| Formula | Symmetry | Case | Method | Result |
|---|---|---|---|---|
| titanium manganese boride Ti₃MnB₄ | Pmmm | (013) surface | DFT-r2SCAN | work function φ 4.44 eV |
| lanthanum copper phosphide LaCu₄P₃ | P4/nmm | - | DFT-r2SCAN | temperature coefficient of resistance (TCR) at 300 K 0.37 % per K; electrical resistivity at 77 K 4.5 μΩ·cm; 8 nm wire resistivity at 300 K along the best of three axes 54 μΩ·cm; current-weighted MFP at 300 K 11 nm; Drude lifetime τD at T = 300 K 18 fs; electronic contribution to the thermal conductivity at 300 K (Wiedemann–Franz law) 24 W/m·K |